Simulation summary

Q: What does r2SCAN give for V11Mo (space group Immm, no. 71)?
A: The energy above hull is 14 meV/atom, the cohesive energy is 4.78 eV/atom, the states at Fermi level is 1.38 per eV per atom, the unenhanced Sommerfeld coefficient is 38.9 mJ/(mol K²) and the density is 6.70 g/cm³.

Task: estimate the r²SCAN+rVV10 result for Ag3SiSe4 (space group I-42m, no. 121).
Answer: energy above hull 54 meV/atom, cohesive energy 3.37 eV/atom, states at Fermi level 0.96 per eV per atom, unenhanced Sommerfeld coefficient 18.08 mJ/(mol K²) and density 5.63 g/cm³

Task: estimate the r2SCAN result for Ba2Pd6InBi (space group C2/m).
Answer: energy above hull 93 meV/atom, cohesive energy 3.89 eV/atom, states at Fermi level 0.48 per eV per atom, unenhanced Sommerfeld coefficient 11.3 mJ/(mol K²), density 8.37 g/cm³ and formation energy with spin-orbit coupling -0.547 eV/atom

Q: What does PBEsol+DMFT give for La2Rh4CoNiB2 (space group I4/mmm)?
A: The electronic heat capacity coefficient γ is 20.32 mJ/(mol K²).

Task: estimate the r2SCAN result for Sc2Mg3 (space group P4/mmm, no. 123).
Answer: energy above hull 1 meV/atom, cohesive energy 2.67 eV/atom, states at Fermi level 0.63 per eV per atom, unenhanced Sommerfeld coefficient 7.40 mJ/(mol K²) and density 2.34 g/cm³

Task: estimate the r2SCAN result for La2CoC (space group Pmmn, no. 59).
Answer: energy above hull 76 meV/atom, cohesive energy 5.16 eV/atom, states at Fermi level 0.62 per eV per atom, unenhanced Sommerfeld coefficient 5.84 mJ/(mol K²) and density 6.27 g/cm³

Q: What does r2SCAN give for LiZn(CO3)(OH) (space group Pmn2_1, no. 31)?
A: The isochoric heat capacity (50 K) is 21.6 J/(mol K), the isochoric heat capacity (100 K) is 52.0 J/(mol K), the isochoric heat capacity (200 K) is 92.8 J/(mol K), the isochoric heat capacity (298 K) is 119.2 J/(mol K), the isochoric heat capacity (600 K) is 160.0 J/(mol K) and the isochoric heat capacity (1000 K) is 179.2 J/(mol K).

Task: estimate the r2SCAN result for HfFeAl (space group P-62m).
Answer: energy above hull 125 meV/atom, cohesive energy 5.15 eV/atom, states at Fermi level 0.85 per eV per atom, unenhanced Sommerfeld coefficient 6.03 mJ/(mol K²), density 9.12 g/cm³ and formation energy with spin-orbit coupling -0.279 eV/atom

Task: estimate the r2SCAN result for CaNi2Ga2 (space group I4/mmm, no. 139).
Answer: energy above hull 52 meV/atom, cohesive energy 3.86 eV/atom, states at Fermi level 0.48 per eV per atom, unenhanced Sommerfeld coefficient 5.60 mJ/(mol K²) and density 5.96 g/cm³

Q: What does r²SCAN+U give for Sr2ZrVO6 (space group P-1, no. 2)?
A: The vibrational entropy (50 K) is 15 J/(mol K), the vibrational entropy (100 K) is 59 J/(mol K), the vibrational entropy (200 K) is 150 J/(mol K), the vibrational entropy (298 K) is 224 J/(mol K), the vibrational entropy (600 K) is 379 J/(mol K) and the vibrational entropy (1000 K) is 501 J/(mol K).

Task: estimate the r2SCAN result for orthorhombic perovskite BiInO3 (space group Pna2_1, no. 33).
Answer: vibrational entropy (50 K) 13.5 J/(mol K), vibrational entropy (100 K) 39.0 J/(mol K), vibrational entropy (200 K) 88.0 J/(mol K), vibrational entropy (298 K) 126.5 J/(mol K), vibrational entropy (600 K) 205.5 J/(mol K) and vibrational entropy (1000 K) 267.5 J/(mol K)

Q: What does PBEsol+DMFT give for MoCrAsP3 (space group Cm, no. 8)?
A: The electronic heat capacity coefficient γ is 6.114 mJ/(mol K²).